As measured, TiAl3 (I4/mmm) has a resistivity of 20 μΩ cm (film, approximate value). Within DFT (r2SCAN), D022 titanium trialuminide is found to have a phonon-induced electrical resistivity parallel to the basal plane at 300 K of 9.278 μΩ·cm, a phonon-limited resistivity along the c axis at 300 K of 10.11 μΩ·cm, a dimensionless electron–phonon coupling λel-ph of 0.169 and an electron mean free path at 300 K of 15.99 nm. Within r2SCAN0, ScInF6 [I4/m] is found to have a formation enthalpy of -3.65 eV/atom. Within DFT (r2SCAN), Sc7Tl3 [Immm] (remark: the magnetic order is undecided) is found to have a site magnetic moment (max.) of 0.49 μ_B, a μ_0M_s of 0.20 T, a magnitude of the spin polarization at the Fermi level of 75 % and a lowest energy among non-FM spin configurations, referenced to FM of 0.0 meV per magnetic atom. As8O11 [P1] was studied in DFT (r2SCAN), where its calculated direct band gap equals 2.56 eV. Within DFT (PBEsol), CaGaSn [P63/mmc] (wavelength: 300, thickness: 10) is found to have a CIELAB chroma C*ab of 2, a flat-surface solar absorptance of 43 %, a luminous transmittance T_lum at a film thickness of 10 nm of 13 % and a width of the energy window where the principal components of Re ε differ in sign of 0.00 eV. lithium nickel oxide (LiNiO2) [P21/c, No. 14] was studied in DFT (r2SCAN) (remark: the magnetic order is undecided), where its site magnetic moment (max.) equals 0.84 μ_B, its μ_0M_s equals 0.00 T and its lowest energy among non-FM spin configurations, referenced to FM equals 0.0 meV per magnetic atom. A sheet of BiSb3Te6 [Pm, No. 6] (1-layer) was studied in DFT (LDA), where its energy of cleavage equals 0.30 J/m2. Within DFT (PBEsol), beta-silver iodide [P63mc, No. 186] is found to have a wavenumber of the lowest-lying optical phonon at the Brillouin zone centre (negative if imaginary) of 19.28 cm-1. Within DFT (PBEsol), rock-salt yttrium antimonide (fixed LaSb cell) is found to have a mean nearest-neighbour distance of 3.226 Å and an average distance from the Y site to its 6 nearest neighbors of 3.226 Å. Li4BaBi2Te [P4/mmm] was studied in hybrid DFT (HSE06), where its calculated band-gap energy equals 0.30 eV. Within DFT (r2SCAN), B2 MgLa [Pm-3m] (+1% uniaxial strain along [001]) is found to have a basal-plane ρλ of 16.29 10⁻¹⁶ Ω m², a product of resistivity and electron mean free path along the c direction of 15.49 10⁻¹⁶ Ω m², an energy relative to the unstrained structure of 0.216 meV/atom and a σ_uniaxial (tensile > 0) of 0.246 GPa. cubic potassium cobalt fluoride was studied in r2SCAN+U, harmonic, where its average vibrational frequency from r2SCAN with a Hubbard U correction equals 221 cm-1, its highest lattice vibrational frequency from r2SCAN with a Hubbard U correction equals 539 cm-1 and its phonon zero-point energy EZP from r2SCAN with a Hubbard U correction equals 41.2 meV/atom. WTiN [I41md, No. 109] was studied in DFT (PBEsol), where its wavenumber of the lowest-lying optical phonon at the Brillouin zone centre (negative if imaginary) equals 122.8 cm-1, its phonon-induced electrical resistivity parallel to the basal plane at 300 K equals 35.47 μΩ·cm, its phonon-limited resistivity along the c axis at 300 K equals 54.23 μΩ·cm, its dimensionless electron–phonon coupling λel-ph equals 0.463 and its electron mean free path at 300 K equals 3.831 nm. Ti2NbTaN4 [Cmmm] (on the lattice of Ti2NbVN4) was studied in DFT (r2SCAN), where its mean nearest-neighbour distance equals 2.114 Å and its average distance from the Ta site to its 6 nearest neighbors equals 2.104 Å. Within HSE06, on the structure from r2SCAN+rVV10, LiNa2SbSe3 [P213, No. 198] is found to have a high-frequency dielectric constant (HSE06) of 5.79. AgGaSiS4 [I-4] was studied in PBEsol, quasi-harmonic to first order, where its direction-averaged linear CTE at 300 K from PBEsol equals 9.7 ppm/K, its Grüneisen γ (PBEsol, 300 K) equals 0.72, its thermal pressure coefficient αK_T at 300 K (PBEsol) equals 1.22 MPa/K, its (1/a)(da/dT) at 300 K from PBEsol equals 18.2 ppm/K, its αb (300 K, PBEsol) equals 18.2 ppm/K and its PBEsol thermal expansion coefficient of lattice parameter c at T = 300 K equals -7.2 ppm/K. RbAuF2 [R-3m] was studied in DFT (r2SCAN), where its static εr equals 3.9. ScCuS2 [P3m1, No. 156] was studied in DFT (PBE), where its calculated density equals 3.90 g/cm3, its energy relative to competing phases equals -28 meV/atom and its atomization energy per atom equals 4.74 eV/atom. beryllium hydride (BeH2) [P3121, No. 152] was studied in DFT (PBEsol), where its wavenumber of the lowest-lying optical phonon at the Brillouin zone centre (negative if imaginary) equals 242.8 cm-1. Within DFT (r2SCAN), CsCl-type HgMg is found to have a calculated density of 9.09 g/cm3, an energy relative to competing phases of -28 meV/atom, an atomization energy per atom of 1.31 eV/atom and a D(EF) of 0.31 per eV per atom. Within DFT (r2SCAN), SnGe2N4 [Fd-3m] is found to have a static εr of 16.0. Ru2Ti3 [I4/mmm] was studied in DFT (r2SCAN) (remark: without LO-TO splitting), where its highest-frequency Γ mode without LO–TO splitting equals 332 cm-1. Within rev-vdW-DF2, antiperovskite InSc3C is found to have an average volume per atom of 18.6 Å³/atom. Within SevenNet-l3i5 (machine-learned potential), B2 RuAl [Pm-3m] (-0.8% uniaxial strain along [110]) is found to have an energy relative to the unstrained structure of 0.434 meV/atom and a σ_uniaxial (tensile > 0) of -1.286 GPa.